Calculated properties

Calculations on BaSi7P10 in #1 with r²SCAN yield a modulus of rigidity (G) of 41 GPa and an E-modulus of 101 GPa.
With r²SCAN, we obtain for CoIr7 in #225 a modulus of rigidity (G) of 213 GPa, an E-modulus of 531 GPa, a Poisson's ratio (μ) of 0.25, a ρ of 20.9 g/cm³, a modulus of hydrostatic compression of 349 GPa and a universal elastic anisotropy (A_U) of 0.24.
Calculations on Ba4Fe3Se10 in #14 with r2SCAN+rVV10 yield a modulus of rigidity (G) of 22.4 GPa, an E-modulus of 56.8 GPa, a Poisson's ratio (μ) of 0.27, a ρ of 5.51 g/cm³, a modulus of hydrostatic compression of 40.8 GPa and a universal elastic anisotropy (A_U) of 0.77.
Calculations on Pd5Au2Al in #139 with r²SCAN yield a modulus of rigidity (G) of 41.8 GPa, an E-modulus of 116 GPa, a Poisson's ratio (μ) of 0.39, a ρ of 12.9 g/cm³, a modulus of hydrostatic compression of 175 GPa and a universal elastic anisotropy (A_U) of 2.3.